Sn4CuInNi2 (space group P-3m1) was studied in DFT (PBEsol), where its lowest q = 0 optical phonon frequency ν_opt (minus sign if imaginary) equals 59.55 cm-1.

SnGa2Ni2 (space group P-3m1) (-4.5% biaxial strain in (0001), no Poisson relaxation) was studied in DFT (LDA), where its density of electronic states g(E) within roughly 0.2 eV on either side of the Fermi level equals 0.228 states/eV per atom, its strain-induced change in total energy equals 64.32 meV per atom and its average in-plane stress (tensile positive) equals -17.67 GPa.

Within r2SCAN+rVV10, C26H32Cl4N4O2Pt (space group P-1) is found to have a splitting of the top two valence bands of 0.14 eV.

Within DFT (r2SCAN), Ag2Ga4Al (space group R-3m) is found to have an ε″ (interband, 3 eV) of 10 and an ε″ (interband, 5 eV) of 1.9.

an YScO3 (001)/Ba2MgWO6 (110) junction was studied in r2SCAN+rVV10 with HSE06 band edges, where its band offset VBM(YScO3) − VBM(Ba2MgWO6) equals 0.270 eV and its band offset CBM(YScO3) − CBM(Ba2MgWO6) equals 2.28 eV.

NbCr (space group Pm-3m) (at the lattice parameters of TiNb) was studied in DFT (r2SCAN), where its density of electronic states g(E) within roughly 0.2 eV on either side of the Fermi level equals 1.137 states/eV per atom, its mean Fermi speed equals 3.944 10⁵ m/s, its spin polarisation of the electronic states near the Fermi level equals -78.96 % and its highest spin magnetic moment among all atomic sites equals 1.968 μB.

Sc2Lu2S3O4 (space group Amm2) was studied in DFT (PBEsol), where its average high-frequency dielectric constant equals 7.091 and its n_avg (long-wavelength limit, mean over directions) equals 2.663.

Interstitial O in PtB (space group R-3m) was studied in DFT (r2SCAN), where its relaxation volume of one O interstitial equals 15.9 Å3 and its change in the cell's net magnetic moment due to a single oxygen interstitial equals 0.00 μB.